Simulation summary

Calculations on MgGePb2N4 [Aem2] with PBEsol yield a unit-cell volume (32 atoms) of 487.9 Å³.
Calculations on NaLi2BiI6 [R3, No. 146] with PBEsol yield a unit-cell volume (hexagonal axes) of 1031 Å³ and a number of atoms in the cell of 30.
With r2SCAN+rVV10, we obtain for ScZrNi2Sn2 [R3m, No. 160] a unit-cell volume (hexagonal axes, 18 atoms) of 341.6 Å³.
Calculations on Ti9Fe4Ir3Bi2 [Imm2, No. 44] with r²SCAN yield a unit-cell volume of 587.5 Å³ and a number of formula units Z of 2.
With r²SCAN, we obtain for Y2CuAu4Al3 [P-4m2, No. 115] a unit-cell volume (10 atoms) of 192.5 Å³ and a volume per atom of 19.25 Å³.
Calculations on americium oxybromide [P4/nmm, No. 129] with PBEsol yield a unit-cell volume (Z = 2) of 121.4 Å³.
With PBEsol, we obtain for YCo3Ni2 [P6/mmm, No. 191] a unit-cell volume (6 atoms) of 78.54 Å³ and a volume per atom of 13.09 Å³.
Calculations on BaZnPtTe3 [Pmn21, No. 31] with r²SCAN yield a unit-cell volume (12 atoms) of 360.2 Å³ and a volume per atom of 30.02 Å³.
Calculations on NbSi3C3Sn [Pm, No. 6] with PET-OMAD-S (machine-learned potential) yield a unit-cell volume of 111.1 Å³ and a number of atoms in the cell of 8.
Calculations on Ca2Al3Ga5 [Pm, No. 6] with r²SCAN yield a unit-cell volume of 200.5 Å³ and a number of formula units Z of 1.
Calculations on C [Fd-3m] with LDA yield a unit-cell volume (8 atoms) of 44.08 Å³ and a volume per atom of 5.511 Å³.
With r2SCAN+rVV10, we obtain for C24H18N4 [P-1, No. 2] a unit-cell volume of 432.9 Å³ and a number of formula units Z of 1.
Calculations on CuSn2 [Pnma, No. 62] with LDA yield a unit-cell volume of 244.8 Å³ and a number of formula units Z of 4.
Calculations on Sn4SeTe7 [Cm, No. 8] with r2SCAN+rVV10 yield a unit-cell volume (24 atoms) of 777.8 Å³ and a volume per atom of 32.41 Å³.
Calculations on La8Bi3Sb3 [C2, No. 5] with r2SCAN+rVV10 yield a unit-cell volume of 931.8 Å³, a number of atoms in the cell of 28 and a volume per atom of 33.28 Å³.
With PBEsol, we obtain for Cu2InFeSe4 [I-42m, No. 121] a unit-cell volume (16 atoms) of 353.0 Å³ and a volume per atom of 22.06 Å³.